Computed values

Crystal & Symmetry & Theory & Unscreened plasma energy of the conduction electrons [eV] & Lowest of the three principal unscreened plasma energies [eV] & Lowest plasmon energy [eV] & Fraction of incident sunlight absorbed by an opaque specimen [%] & Fraction of daylight transmitted by a 10-nm-thick film [%] & Width of the photon-energy range with hyperbolic dispersion [eV] \\
\hline
Hf$_{6}$CuTe$_{2}$ & No. 189 & DFT (r2SCAN) & 2.41 & 1.19 & 18.33 & 44 & 25 & 0.00 \\